| Compound | Space group | Case | Functional | Result |
|---|---|---|---|---|
| MgInMoO4 | Imma | In 3d5/2 core level | HSE06 | core-level binding energy referenced to the VBM 441.39 eV |
| tetragonal HfO4Sn | I-4m2, tetragonal | tin 3d5/2 core state | HSE06 | core-level binding energy referenced to the VBM 480.73 eV |
| CdI2-type Se2Zr | - | selenium 3d core state, reference: 2H-NbSe2, in space group 194 | r2SCAN | core-level binding energy referenced to the VBM 53.18 eV; XPS chemical shift 0.08 eV; initial-state contribution to the binding energy shift -0.42 eV; final-state part of the XPS binding energy shift 0.50 eV |
| CdZn3Te4 | P-43m | Zn 2p core level, reference: zinc, in space group 194 | r2SCAN | core-level binding energy referenced to the VBM 1021.59 eV; XPS chemical shift -0.21 eV; initial-state contribution to the binding energy shift -1.12 eV; final-state part of the XPS binding energy shift 0.90 eV |
| chalcopyrite CuGaSe2 | - | copper 2p core state, reference: copper, in space group 225 | r2SCAN | core-level binding energy referenced to the VBM 932.37 eV; XPS chemical shift -0.33 eV; initial-state contribution to the binding energy shift -1.37 eV; final-state part of the XPS binding energy shift 1.03 eV |
| tetragonal CdMgTe2 | I-42d, tetragonal | magnesium 2p core state, reference: magnesium, in space group 194 | r2SCAN | core-level binding energy referenced to the VBM 49.68 eV; XPS chemical shift 0.18 eV; initial-state contribution to the binding energy shift -0.80 eV; final-state part of the XPS binding energy shift 0.98 eV |
| tetragonal Hf7O16Zr | I-4m2, tetragonal | oxygen 1s core state, reference: IrO2, in space group 136 | r2SCAN | core-level binding energy referenced to the VBM 527.77 eV; XPS chemical shift -2.23 eV; initial-state contribution to the binding energy shift -3.85 eV; final-state part of the XPS binding energy shift 1.62 eV |
| orthorhombic Ag2O3 | Fdd2, orthorhombic | silver 3d core state, reference: silver, in space group 225 | r2SCAN | core-level binding energy referenced to the VBM 367.70 eV; XPS chemical shift -0.60 eV; initial-state contribution to the binding energy shift -0.34 eV; final-state part of the XPS binding energy shift -0.26 eV |
| tetragonal AsCuIn2Te2 | I-4m2, tetragonal | arsenic 3d core state, reference: arsenic, in space group 166 | r2SCAN | core-level binding energy referenced to the VBM 40.82 eV; XPS chemical shift -0.88 eV; initial-state contribution to the binding energy shift -1.02 eV; final-state part of the XPS binding energy shift 0.14 eV |
| α-O6SrTa2 | - | oxygen 1s core state, reference: IrO2, in space group 136 | r2SCAN | core-level binding energy referenced to the VBM 527.75 eV; XPS chemical shift -2.25 eV; initial-state contribution to the binding energy shift -3.74 eV; final-state part of the XPS binding energy shift 1.50 eV |
| KInP2S7 | C2 | K 2p3/2 core level | HSE06 | core-level binding energy referenced to the VBM 291.56 eV |
| tetradymite-type Sb2SeTe2 | - | selenium 3d5/2 core state | HSE06 | core-level binding energy referenced to the VBM 53.01 eV |
| LaY7O12 | C2/c | Y 3d core level, reference: yttrium, in space group 194 | r2SCAN | core-level binding energy referenced to the VBM 154.64 eV; XPS chemical shift -1.16 eV; initial-state contribution to the binding energy shift -3.59 eV; final-state part of the XPS binding energy shift 2.43 eV |
| tetragonal O3W | P-421m, tetragonal | oxygen 1s core state | HSE06 | core-level binding energy referenced to the VBM 527.02 eV |
| luzonite-type Ga3InP4 | P-43m, cubic | indium 3d5/2 core state | HSE06 | core-level binding energy referenced to the VBM 441.02 eV |
| triclinic C14H18Ag2I4N2 | P-1, triclinic | nitrogen 1s core state | HSE06 | core-level binding energy referenced to the VBM 400.29 eV |
| tetragonal Bi2O2Te | I4/mmm, tetragonal | tellurium 3d5/2 core state | HSE06 | core-level binding energy referenced to the VBM 568.63 eV |
| B1 BaTe | - | barium 3d core state, reference: barium, in space group 229 | r2SCAN | core-level binding energy referenced to the VBM 779.56 eV; XPS chemical shift -0.94 eV; initial-state contribution to the binding energy shift -2.22 eV; final-state part of the XPS binding energy shift 1.28 eV |